When AlRh (Cmmm) is calculated with GGA-PBEsol, the total EPC strength λ is 0.116 and the electron mean free path λ (300 K) is 55.73 nm.
We ran r²SCAN on MoAlSi (Fdd2) and found that its total EPC strength λ is 0.350 and its electron mean free path λ (300 K) is 5.141 nm.
We ran r²SCAN on trigonal Ga2NP (P3m1) ((10-10) plane strained biaxially by +1.2%) (remark: doubtful) and found that its total EPC strength λ is 0.141 and its electron mean free path λ (300 K) is 32.42 nm.
We ran GGA-PBEsol on cubic TiRuCu4 (F-43m) (using the TiAgCu4 cell parameters) and found that its total EPC strength λ is 0.572 and its electron mean free path λ (300 K) is 1.741 nm.